* NaSn5 (P-421m): DFT-r2SCAN mean interband ε2 from 800 to 2500 nm 20
* clinoenstatite (MgSiO₃) (P2₁/c, No. 14), neutral O vacancy (V_O), Wyckoff 4e, x = 0.39, y = 0.22, z = 0.51, oxygen-rich growth conditions: DFT-r2SCAN unrelaxed formation energy 6.82 eV, change of net moment 0.0 μB
* TiTa2W2Mo4 (C2/m), (100) surface, 19.2 Å film: DFT-HSE06 work function 4.29 eV
* CuGeIrS4 (Imma), electrons: r²SCAN + SOC (remark: The undoped crystal's own electrons and holes change the coefficient by 10 μV/K or more up to 10¹⁸ per cm³ at 900 K, and the second set's often at heavier doping and lower temperature too. Those values hang on the gap, and on giving electrons and holes the same relaxation time. r2SCAN usually makes a gap too narrow. HSE06 gives these bands a gap of 1.37 eV) highest power factor over relaxation time (300 K) 3.5 ×10¹⁰ W/(m K² s), highest power factor over relaxation time (600 K) 12 ×10¹⁰ W/(m K² s), highest power factor over relaxation time (900 K) 24 ×10¹⁰ W/(m K² s)